Computed values

Ca7SnN6 (Ibam) was studied in DFT-r2SCAN, where its energy above hull equals 32 meV/atom, its cohesive energy equals 4.21 eV/atom, its density equals 3.40 g/cm³ and its formation energy with spin-orbit coupling equals -0.879 eV/atom.
K3H2Br3 (C2/m) was studied in r2SCAN+rVV10, where its energy above hull equals 40 meV/atom, its cohesive energy equals 2.93 eV/atom and its density equals 2.41 g/cm³.
Within r2SCAN+U+rVV10, VN2F4 (P2/m) is found to have an energy above hull of 39 meV/atom and a density of 2.48 g/cm³.
RaLaMgRuO6 (I-4) was studied in DFT-r2SCAN, where its energy above hull equals 48 meV/atom, its cohesive energy equals 5.63 eV/atom, its density equals 7.50 g/cm³ and its formation energy with spin-orbit coupling equals -2.582 eV/atom.
Within DFT-r2SCAN, LuRhZn4 (F-43m) is found to have an energy above hull of 0.0 meV/atom, a cohesive energy of 3.14 eV/atom and a density of 10.01 g/cm³.
Cs5K3Cl8 (R-3m) was studied in r2SCAN+rVV10, where its energy above hull equals 43 meV/atom, its cohesive energy equals 3.35 eV/atom and its density equals 2.97 g/cm³.
Within DFT-r2SCAN, K2TbIO6 (Fm-3m) (remark: 4f levels left out) is found to have an energy above hull of 0.0 meV/atom, a density of 5.44 g/cm³ and a formation energy with spin-orbit coupling of -1.881 eV/atom.
KNa2BS3 (Pmmn) was studied in r2SCAN+rVV10, where its energy above hull equals 34 meV/atom, its cohesive energy equals 3.80 eV/atom and its density equals 1.91 g/cm³.
Within r2SCAN+U, KSrCrO4 (Pnma) is found to have an energy above hull of 6 meV/atom and a density of 3.79 g/cm³.
Within r2SCAN+rVV10, Sn2SiS4 (P21/c) is found to have an energy above hull of 6 meV/atom, a cohesive energy of 4.06 eV/atom, a density of 3.83 g/cm³ and a formation energy with spin-orbit coupling of -0.612 eV/atom. In experiments on Sn2SiS4 (P21/c), the density is 3.869 g/cm³ (monoclinic, X-ray density).
Within r2SCAN+U, SrEuNiWO6 (F-43m) is found to have an energy above hull of 45 meV/atom and a density of 7.83 g/cm³.
CsPbYO3 (P21/m) was studied in r2SCAN+rVV10, where its energy above hull equals 50 meV/atom, its cohesive energy equals 5.21 eV/atom, its density equals 6.71 g/cm³ and its formation energy with spin-orbit coupling equals -2.385 eV/atom.
Within r2SCAN+rVV10, CsRbSiOSeS (C2/m) is found to have an energy above hull of 61 meV/atom, a cohesive energy of 4.23 eV/atom and a density of 3.46 g/cm³.
Within DFT-r2SCAN, Sr6Si2Bi (Immm) is found to have an energy above hull of 76 meV/atom, a cohesive energy of 3.05 eV/atom, a density of 4.04 g/cm³ and a formation energy with spin-orbit coupling of -0.552 eV/atom.
Within DFT-r2SCAN, CuMnGaSe3 (Cm) is found to have an energy above hull of 22 meV/atom, a cohesive energy of 3.60 eV/atom and a density of 5.15 g/cm³.
RaW(PO4)2 (C2/m) was studied in r2SCAN+U, where its energy above hull equals 0.0 meV/atom and its density equals 5.64 g/cm³.